First-principles data

Formula, Space group, System, Method, Result
IrPdCs2O4, "Amm2, orthorhombic", -, r2SCAN, conduction-band density-of-states effective mass 28 m_0; effective density of states in the conduction band at 300 K 3.6e+21 cm⁻³; energy separation to the next conduction band of the same spin 0.02 eV; effective mass of a hole (m*h) 3.3 m_0; effective hole mass for density of states calculations 11 m_0; Nv at 300 K 9.3e+20 cm⁻³
C14 Os2Ce, "P63/mmc, hexagonal", -, HSE12s, DOS within ~0.4 eV of EF 0.769 states/eV per atom
KMgSbCl6, P312, "Ge substituting for Sb, 16.7% Ge", HSEsol, calculated width of the largest electronic gap close to EF 2.238 eV; calculated HOMO-LUMO energy gap ΔEHL 1.078 eV; net μ_spin per cell 1 μ_B; largest local magnetic moment (spin contribution) 0.296 μ_B
MoNbTa2B4, "Amm2, orthorhombic", -, r2SCAN, ρλ along the worst axis 15.5 ×10⁻¹⁶ Ω m²